Simulation summary

* Li5Ni3Ti2O10 in P-1, triclinic: r²SCAN+U (remark: the magnetic order is undecided) magnetic moment per formula unit 5.0 μB
* Pb6CuTi5O17 in P4mm: r²SCAN+rVV10 magnetic moment per formula unit 0.00 μB
* RbLuTe2 in R-3m, rhombohedral: PBE magnetic moment per formula unit 0.00 μB
* Mn2(HPO3)F2 in Pnma: r²SCAN+U magnetic moment per formula unit 0.00 μB
* PrCu2Ge2 in I4/mmm: r2SCAN (remark: 4f moments left out) magnetic moment per formula unit 0.00 μB
* PdAuBe2 in Fm-3m, cubic: r2SCAN magnetic moment per formula unit 0.00 μB
* TaIrTiAl in F-43m, cubic: MS2 (remark: not the ground state) magnetic moment per formula unit 2.87 μB
* BaLaCuO2(BO3) in P4bm, tetragonal: r2SCAN magnetic moment per formula unit 0.00 μB
* CrNbO4 in I-4m2: r²SCAN+U magnetic moment per formula unit 3.0 μB
* BaSrMn4O8 in P-31m, trigonal: PBEsol (remark: another spin order may be lower) magnetic moment per formula unit 16.00 μB
* CaSnP in P4/nmm, tetragonal: r²SCAN+rVV10 magnetic moment per formula unit 0.00 μB
* L12 Fe3Pd: r²SCAN+rVV10 magnetic moment per formula unit 8.98 μB